Calculated properties

Within r²SCAN, tetragonal Au3 Ga5 Y2 [P-4m2, no. 115] is found to have a lightness in the CIE L*a*b* color space of 79, a CIELAB a* of -2, a CIELAB b* of 4 and a C*ab of 5. Within r²SCAN, hexagonal In1 Mn1 [P6/mmm, no. 191] (-2% uniaxial strain along [11-20]) is found to have a magnetization M of 1.83 Bohr magnetons per atom. tetragonal Ru5 Si4 Zn1 [P4/mmm, no. 123] was studied in r²SCAN, where its worst-axis ρ0λ equals 35.9 ×10⁻¹⁶ Ω m². AlMo3O6 [P321] was studied in r²SCAN, where its theoretical density equals 6.83 g/cm^3, its E_compound − E_competing phases equals 49 meV/atom, its cohesive energy equals 5.95 eV/atom and its N(EF) equals 0.05 per eV per atom. Within DFT-LDA, HfTe2Se [P21/m] is found to have a calculated bandgap energy of 0.00 eV. Within HSE, monoclinic As6 F46 Nd2 Xe5 [C2/m, no. 12] (remark: 4f levels left out) is found to have a calculated bandgap energy of 4.83 eV. Within r²SCAN, Si on Ga's site next to Sn on Ga's site in zinc-blende GaAs [F-43m] is found to have a binding energy ((Si_Ga–Sn_Ga)^2+ from Si_Ga^+ + Sn_Ga^+, energy cost of separating the pair) of -0.26 eV. orthorhombic Al1 B1 Nb1 [Cmcm, no. 63] was studied in r²SCAN, where its imaginary part of the interband dielectric function at 3 eV equals 22 and its imaginary part of the interband dielectric function at 5 eV equals 15. Within r²SCAN, BaMgGaSn2 [I-4m2] is found to have a principal component of the electric field gradient at the tin site of -20.8 ×10²¹ V/m² and a Sn quadrupolar asymmetry parameter ηQ of 0.28. Within GGA-PBEsol, cubic In1 Lu1 Mg1 Sc1 [F-43m, no. 216] is found to have a compression modulus of 63 GPa. orthorhombic Ag6 Al6 Ca1 [Immm, no. 71] was studied in r²SCAN, where its volume per atom equals 17.6 Å³ per atom. orthorhombic C1 F1 La1 N2 [Cmcm, no. 63] (at 300 K) was studied in r²SCAN, where its phonon thermal conductivity along the a axis equals 3.0 W/(m K), its phonon thermal conductivity along b equals 2.7 W/(m K) and its c-axis lattice thermal conductivity equals 3.2 W/(m K). Within r²SCAN with HSE06 band edges, O on F's site in BaSiF6 [R-3m] is found to have a 0–0 transition energy for electron capture starting from charge state 0 of 5.75 eV. Within r²SCAN+U, NiW2O6 [P42/mnm] is found to have a magnetization M of 0.00 Bohr magnetons per atom. Ba8Bi4H2O [I4/mmm] was studied in r²SCAN+rVV10, where its energy above hull (E_hull) equals 6 meV/atom, its cohesive energy equals 3.73 eV/atom, its theoretical density equals 6.21 g/cm^3 and its formation energy E_f calculated with spin–orbit coupling (SOC) equals -1.348 eV/atom. Within r²SCAN, cubic Hf1 Mg2 O4 [Fd-3m, no. 227] is found to have an effective mass of electrons of 0.41 m₀. Within GAM, rhombohedral Sr4 Te3 [R-3m, no. 166] is found to have a shear modulus (VRH average) of 14.09 GPa, a Hill Young's modulus EH of 35.31 GPa, a second-order elastic constant C11 of 42.16 GPa, a second-order elastic constant C12 of 14.48 GPa, a second-order elastic constant C13 of 13.95 GPa and a second-order elastic constant C33 of 45.39 GPa. Within r²SCAN, L12 LaSn3 [Pm-3m, no. 221] is found to have a Raman efficiency (strongest line) of 0 ×10⁻⁹ per cm per sr and a Raman scattering efficiency dS/dΩ summed over all modes of 0 ×10⁻⁹ per cm per sr. trigonal Be1 Hg2 S1 Te2 [P3m1, no. 156] was studied in HSE (remark: doubtful: it includes the strain energy of another functional's geometry), where its formation energy equals -0.17 eV/atom. Pt3PdSi2 [Cm] was studied in r²SCAN, where its DOS within ~0.2 eV of EF equals 0.451 states/eV per atom, its unscreened plasma energy averaged over polarisation directions equals 6.384 eV and its direction-averaged resistivity scaling figure of merit (ρ0λ) equals 10.05 10⁻¹⁶ Ω m². triclinic ordered ZnTe0.25S0.25Se0.5 [P1, no. 1] was studied in r²SCAN, where its theoretical density equals 5.162 g/cm^3, its mean nearest-neighbour distance equals 2.420 Å, its lattice parameter along the a axis equals 7.748 Å, its b-axis length equals 7.749 Å and its c equals 8.064 Å. A vacant vanadium site (Va_V) in triclinic Bi1 O6 V1 Zn2 [P-1, no. 2] (in the growth that favours it most) was studied in r²SCAN with HSE06 band edges, where its formation energy in the +2 charge state with the Fermi level at the valence band maximum equals 3.30 eV, its formation energy in the +1 charge state with the Fermi level at the valence band maximum equals 3.97 eV, its formation energy in the 0 charge state with the Fermi level at the valence band maximum equals 5.53 eV, its formation energy in the -1 charge state with the Fermi level at the valence band maximum equals 7.49 eV and its formation energy in the -2 charge state with the Fermi level at the valence band maximum equals 9.45 eV. Cu6Zn2Al [C2/m] was studied in r²SCAN, where its compression modulus equals 143 GPa. Within r²SCAN+U, TmCoO3 [Pnma] (at 600 K) is found to have a phonon thermal conductivity along the a axis of 5.4 W/(m K), a phonon thermal conductivity along b of 4.8 W/(m K) and a c-axis lattice thermal conductivity of 4.7 W/(m K).